Simulation summary

| Crystal | Symmetry | Method | Remark | Result |
|---|---|---|---|---|
| B3 BeSe | - | PBE+D3 | - | unit-cell volume (Z = 4) 136.8 Å³ |
| rhombohedral Ru₅Cu₂Ni | R3̄m, no. 166 | MACE-MPA-0 (machine-learned potential) | - | volume of the unit cell (hexagonal axes, Z = 3) 314.8 Å³ |
| orthorhombic Tl₂Pd₃Se₄ | Fmmm, no. 69 | DFT-PBEsol | - | conventional cell volume 828.3 Å³; number of formula units Z 4 |
| orthorhombic HfZr₃S₈ | Amm2, no. 38 | DFT-r2SCAN | - | cell volume 496.2 Å³; number of formula units Z 2 |
| monoclinic Mn₅FeCr₆N₁₂ | Cm, no. 8 | DFT-r2SCAN | - | unit cell volume 440.2 Å³; number of atoms in the cell 48 |
| orthorhombic FeSnO₃F | Amm2, no. 38 | r²SCAN+U | - | cell volume (Z = 2) 140.0 Å³ |
| Fe4Sc2O9 | R-3c | r²SCAN+U | - | unit cell volume (hexagonal axes, Z = 6) 990.9 Å³ |
| monoclinic Nb₃Cr | C2/m, no. 12 | SevenNet-l3i5 (machine-learned potential) | doubtful: it relaxed to a cell whose proportions differ from the given one's by over 8% | unit cell volume 134.9 Å³; number of formula units Z 2; volume per atom 16.86 Å³ |
| cubic BeCd₃S₄ | P4̄3m, no. 215 | BLYP+D3(BJ) | - | cell volume V 174.2 Å³; number of formula units Z 1; volume per atom 21.78 Å³ |
| rhombohedral ScIn₂O₂ | R3̄m, no. 166 | DFT-r2SCAN | - | cell volume V (hexagonal axes, Z = 3) 256.8 Å³ |
| tetragonal La₂AsTe | P4/mmm, no. 123 | DFT-PBE | - | unit cell volume (4 atoms) 127.5 Å³ |
| B2 YZn | - | DFT (LDA) | - | unit-cell volume (2 atoms) 41.82 Å³; volume per atom 20.91 Å³ |
| rhombohedral MgZnSnGeO₆ | R3, no. 146 | DFT-PBEsol | - | unit-cell volume (hexagonal axes) 317.0 Å³; number of formula units Z 3 |
| tetragonal HfZrTiN₃ | I4mm, no. 107 | PET-OMAD-S (machine-learned potential) | - | unit cell volume 131.1 Å³; number of formula units Z 2 |
| ZnB4Se3 | P-43m | DFT-r2SCAN | - | conventional cell volume 114.3 Å³; number of formula units Z 1 |
| defect chalcopyrite CdAl₂Te₄ | - | DFT-PBEsol | - | unit cell volume 443.5 Å³; number of atoms in the cell 14 |